Simulation summary

DFT (PBEsol) gives Zr2InAl (P4/mmm) (+1% biaxial (100) strain at constant perpendicular cell length) a lowest zone-center optical phonon frequency (negative if imaginary) of 97.79 cm-1.

DFT (PBEsol) gives V6NiPt (Pm-3) a lowest zone-center optical phonon frequency (negative if imaginary) of 121.8 cm-1.

PET-OMat-S+D3(BJ) (machine-learned potential) gives CuZnScSe3 (Cm) a lowest zone-center optical phonon frequency (negative if imaginary) of 33.52 cm-1.

DFT (PBEsol) predicts that In4AlGaAs4Sb2 (P1) has a lowest zone-center optical phonon frequency (negative if imaginary) of 39.46 cm-1.

hybrid DFT (HSE06) gives Zr2Te3SeCl4 (Cm) (sheared by +1.5% between the [100] and [010] axes) a lowest zone-center optical phonon frequency (negative if imaginary) of 53.60 cm-1.

DFT (r2SCAN) predicts that Na2In2OSe3 (C2) (in the Na2Ga2OSe3 lattice) has a lowest zone-center optical phonon frequency (negative if imaginary) of 60.18 cm-1, a one-third of the trace of the high-frequency dielectric tensor of 5.065 and a static refractive index n(0) averaged over directions of 2.251.

rVV10 predicts that PtPdSe4 (C2/m) (biaxially strained by +0.75% in the (100) plane) has a lowest zone-center optical phonon frequency (negative if imaginary) of 82.26 cm-1.

hybrid DFT (HSE06) predicts that Ag2GeCdCl6 (R3) has a lowest zone-center optical phonon frequency (negative if imaginary) of 20.12 cm-1.

DFT (PBEsol) predicts that Pd6In3Hf2Ga (Cmmm) has a lowest zone-center optical phonon frequency (negative if imaginary) of 32.56 cm-1.

EAM (force field) predicts that TiAg3 (P63/mmc) (biaxially strained by +2% in the (0001) plane) has a lowest zone-center optical phonon frequency (negative if imaginary) of 61.04 cm-1.

DFT (r2SCAN) gives Cs4TlCl5 (I4) ([100] axis strained uniaxially by +2.4%) a lowest zone-center optical phonon frequency (negative if imaginary) of 32.36 cm-1, a one-third of the trace of the high-frequency dielectric tensor of 2.543 and a static refractive index n(0) averaged over directions of 1.595.

DFT (r2SCAN) gives AgCu5 (P4/mmm) (at 5 GPa) a lowest zone-center optical phonon frequency (negative if imaginary) of 85.79 cm-1.